DFT results

| compound | space group | system | method | result |
|---|---|---|---|---|
| CsGeNbS₅ | P1̄ | - | r2SCAN+rVV10 | computed minimum direct band gap 1.18 eV |
| ordered CdTe₀.₈₇₅Se₀.₁₂₅ | F4̄3m | Se self-interstitial, at the chemical potential limit most favorable to the defect | r2SCAN+rVV10 with HSE06 band edges | formation energy E_f of the defect with charge +2 for a Fermi level at the top of the valence band 1.50 eV; formation energy E_f of the defect with charge 0 for a Fermi level at the top of the valence band 1.48 eV; formation energy E_f of the defect with charge -1 for a Fermi level at the top of the valence band 3.84 eV; formation energy E_f of the defect with charge -2 for a Fermi level at the top of the valence band 5.11 eV |
| FeGa(BO3)2 | R-3 | - | r2SCAN+U | C15 -7.3 GPa |
| rhombohedral LaCuO₂(011̄2)/cubic SrTiO₃(100) stack | - | - | r2SCAN+rVV10 | interfacial work of separation 1.74 J/m^2; shortest nearest-neighbor distance across the interface 1.90 Å; interface dipole Δ -1.02 eV |